First-principles data

Ag8GeTe6 [P1, No. 1]; r2SCAN+rVV10; electrons per atom (filled shells, Ag 4d) 9.9; band centre from the valence band top (filled shells, Ag 4d) -4.16 eV; electrons per atom (filled shells, Ge 4s) 1.4; band centre from the valence band top (filled shells, Ge 4s) -9.62 eV; electrons per atom (filled shells, Ge 4p) 2.5; electrons per atom (filled shells, Te 5s) 1.8
V12AlSb3 [Pmmm]; DFT (r2SCAN); field gradient Vzz (Al) -0.44 ×10²¹ V/m²; field gradient's asymmetry (Al) 0.20; quadrupole coupling size (Al) 1.55 MHz; highest NQR line (Al) 0.460 MHz
PrPt4B (praseodymium platinum boride) [P6/mmm, No. 191], (10-10) facet, Pr2Pt2 termination above PtB and, on the other side, PtB termination above 4 Pt; DFT (r2SCAN); mean surface energy 1.61 J/m²; mean tensile surface stress averaged over directions 2.2 N/m
Sr-Pt-Ag-In compound Sr2Pt3AgIn4 [P-4m2, No. 115]; DFT (r2SCAN); states at the Fermi level per eV per atom of its element (Sr 4d) 0.46; states at the Fermi level per eV per atom of its element (Pt 5d) 0.27; states at the Fermi level per eV per atom of its element (Ag 4d) 0.054; states at the Fermi level per eV per atom of its element (In 5s) 0.071; states at the Fermi level per eV per atom of its element (In 5p) 0.55
Li5Pt [P4/mmm]; TPSS; density of states within about 0.2 eV of the Fermi level 0.357 states/eV per atom
Cu2As4S3Cl2 [P21/m, No. 11]; hybrid DFT (HSE06); electronic permittivity 5.84; refractive index 2.42; birefringence 0.163; reflectance below the gap 0.172; electronic polarisability 35.9 Å³ per formula unit
Nb-Pt compound NbPt4 [I4/m, No. 87]; MACE-MPA-0 (machine-learned potential); volume 16.0 Å³/atom
N3Cl [Cmc21, No. 36], at 4 GPa; r2SCAN+D3(BJ); hole mass (harmonic mean over directions) 5.415 m_e
Tb-Mg-Ir compound Tb4MgIr [F-43m, No. 216]; DFT (r2SCAN); bulk modulus 60 GPa
Fe-Co-Al compound Fe2Co2Al7 [R-3m, No. 166], u: 5.6, double counting: fixed, bands: pbesol, kelvin: 600; PBEsol+DMFT at 600 K with U = 5.6 eV and a fixed double counting; magnetic ions' share of the states at the poorer edge of the gap by DMFT, taken as 0 if there is no gap or a wide band sets it 0.00 %
Fe-Ni compound Fe7Ni3 [C2/m, No. 12]; DFT (r2SCAN); electrons per atom (filled shells, Fe 3d) 6.7; band centre from the Fermi level (filled shells, Fe 3d) -2.90 eV; electrons per atom (filled shells, Ni 3d) 8.8; band centre from the Fermi level (filled shells, Ni 3d) -2.71 eV
IrSbP [P21/c]; DFT (r2SCAN); electronic permittivity 17.4; ionic permittivity 7.19; refractive index 4.18; birefringence 0.225; reflectance below the gap 0.377; electronic polarisability 11.3 Å³ per formula unit